First-principles data

Crystal, Space group, Functional, Result
Ti₄CN₃, "Cmmm, #65", DFT (PBEsol), unit cell volume (Z = 2) 151.2 Å³; volume per atom 9.448 Å³
YMoW3Cu3O12, R-3, DFT (PBEsol), volume of the conventional unit cell (hexagonal axes) 643.1 Å³; number of formula units Z 3